DFT-r2SCAN predicts that DyPS4 in I41/acd (temp. 600 K) has a third- to second-order force ratio F3/F2 in percent at classical thermal displacements of 23, a percentage contribution of four-phonon processes to the scattering of heat-carrying phonons of 11 and a tunnelling contribution as a percentage of thermal conductivity of 34. DD-RSH-CAM gives lithium at the mercury position in HgCdS2 in Pna21 an ε(+/-) − Ev of 0.53 eV and an Ec − ε(+/-) of 1.17 eV. DFT-r2SCAN gives Ca5PdZn4 in P4/mmm an electronic DOS at the Fermi energy of 0.50 per eV per atom. r2SCAN+rVV10 with HSE06 band edges gives Fm-3m Au(100) on P42/mnm GeO2(100) (remark: this method failed a lab check: a barrier's change between two metals on one substrate) an Ec − EF at the interface of -0.220 eV and an EF − Ev at the interface of 3.97 eV.